Calculated properties

| crystal | method | relative permittivity εr (electronic contribution, averaged over directions) | directionally averaged long-wavelength refractive index |
|---|---|---|---|
| β-bismuth niobate | r2SCAN+D3(BJ)-ATM | 5.738 | 2.396 |